hexagonal ZnO (10-10) deposited on monoclinic AlNbO₄ (001)
functional: r2SCAN+rVV10 with HSE06 band edges
valence offset (film less substrate): 1.19 eV
conduction offset (film less substrate): -1.40 eV